Simulation summary

With r2SCAN, we obtain for CoPd₂ (space group No. 139) a closest Co–Pd contact distance of 2.62 Å. Calculations on LiSr₂NH₂ (space group No. 62) with r2SCAN yield a closest Li–N contact distance of 1.92 Å, a closest Li–H contact distance of 2.02 Å, a closest Sr–N contact distance of 2.54 Å and a closest Sr–H contact distance of 2.55 Å. With r2SCAN, we obtain for Er₄YAl₁₅ (space group No. 166) a d_NN(Al–Al) of 2.71 Å, a closest Er–Al contact distance of 2.95 Å and a closest Y–Al contact distance of 3.02 Å. Calculations on CsCo2P2 (space group I4/mmm) with r2SCAN yield a closest Co–P contact distance of 2.18 Å and a closest Cs–P contact distance of 3.58 Å.